First-principles data

[r2SCAN] Pt3Pd3Mg2 (Pmmm, no. 47): C11 = 220 GPa, C12 = 141 GPa, C13 = 159 GPa, C22 = 212 GPa, C23 = 150 GPa, C33 = 221 GPa
[r2SCAN] Zn2CaTeO6 (R3, no. 146): C11 = 240 GPa, C12 = 119 GPa, C13 = 83.7 GPa, C33 = 195 GPa, C44 = 53.2 GPa, C14 = -2.1 GPa
[r2SCAN] Ti3Si (Pmmn, no. 59): C44 = 52.3 GPa, C55 = 98.6 GPa, C66 = 81.2 GPa
[r2SCAN+rVV10] C14H12CuN2O8S2 (P-1): C24 = 0.8 GPa, C25 = -2.9 GPa, C26 = 3.5 GPa, C34 = -0.8 GPa, C35 = -7.2 GPa, C36 = 1.2 GPa